At the GFN1-xTB (tight binding) level, orthorhombic AlB3N4 in Pmm2 (remark: doubtful: it relaxed to a cell whose proportions differ from the given one's by over 8%) shows a unit-cell volume (Z = 1) of 91.71 Å³.
According to r2SCAN, monoclinic Zr2TiO6 in C2/c has a unit-cell volume (36 atoms) of 481.0 Å³.
At the HISS level, hexagonal TiC in P-6m2 shows a unit-cell volume (Z = 1) of 20.97 Å³ and a volume per atom of 10.49 Å³.
According to r2SCAN+rVV10, monoclinic ErZrSbO5 in P21/c has a unit-cell volume (32 atoms) of 428.2 Å³ and a volume per atom of 13.38 Å³.
At the r2SCAN level, Na3Li in Pm-3n shows a unit-cell volume of 269.2 Å³, a number of formula units Z of 2 and a volume per atom of 33.65 Å³.
At the PBE level, Lu2Cr15Al2 in R-3m shows a unit-cell volume (hexagonal axes, Z = 3) of 775.8 Å³.
According to PBEsol, Ga2Al3NP4 in Cm has a unit-cell volume (20 atoms) of 358.1 Å³.
According to r2SCAN+rVV10, orthorhombic Al(SCN)S in Pmn21 has a unit-cell volume (10 atoms) of 191.0 Å³.
According to r2SCAN, orthorhombic Yb2O2(CO3) in Cmcm has a unit-cell volume (Z = 4) of 371.5 Å³.
At the rVV10 level, orthorhombic Ge2SSe in Pmc21 shows a unit-cell volume of 189.6 Å³, a number of formula units Z of 2 and a volume per atom of 23.70 Å³.
According to PBEsol, trigonal TaMoC2 in P-3m1 has a unit-cell volume (Z = 1) of 43.45 Å³.
According to PET-OMat-S (machine-learned potential), rhombohedral SrLa2TiO6 in R32 has a unit-cell volume (hexagonal axes) of 531.5 Å³ and a number of atoms in the cell of 30.
At the r2SCAN level, tetragonal Fe5Co4 in I4/mmm shows a unit-cell volume of 206.3 Å³, a number of atoms in the cell of 18 and a volume per atom of 11.46 Å³.
According to PET-MAD-S 1.6 (machine-learned potential), orthorhombic Ti2PtAl5 in Cmmm has a unit-cell volume (Z = 2) of 241.3 Å³ and a volume per atom of 15.08 Å³.
At the PET-MAD-S 1.6 (machine-learned potential) level, orthorhombic Na2AgAuF8 in Fmmm shows a unit-cell volume (48 atoms) of 647.4 Å³.
At the vdW-DF-cx level, KSbSe2 in P-1 shows a unit-cell volume of 480.5 Å³ and a number of atoms in the cell of 16.
According to MACE-MPA-0 (machine-learned potential), orthorhombic SrPd2Al in Pmmn has a unit-cell volume of 182.1 Å³, a number of atoms in the cell of 8 and a volume per atom of 22.77 Å³.
According to PET-OMat-S (machine-learned potential), orthorhombic ZrTiSi2 in Pmc21 has a unit-cell volume of 131.6 Å³ and a number of formula units Z of 2.
At the r2SCAN+rVV10 level, TlInS2-II in R-3m shows a unit-cell volume (hexagonal axes, Z = 3) of 285.6 Å³.
According to r2SCAN+rVV10, Cs6OS2 in Fm-3m has a unit-cell volume (Z = 4) of 1269 Å³ and a volume per atom of 35.26 Å³.
According to r2SCAN, MgCo3Zn2 in P3m1 has a unit-cell volume of 958.3 Å³ and a number of formula units Z of 12.
At the HSE06 level, In3GaAsSb3 in R3m shows a unit-cell volume (hexagonal axes) of 765.2 Å³ and a number of formula units Z of 3.
At the Tersoff (force field) level, alpha-quartz SiO2 shows a unit-cell volume of 123.6 Å³ and a number of formula units Z of 3.
According to PBEsol, rhombohedral FeCuO3 in R-3 has a unit-cell volume (hexagonal axes) of 275.2 Å³, a number of formula units Z of 6 and a volume per atom of 9.174 Å³.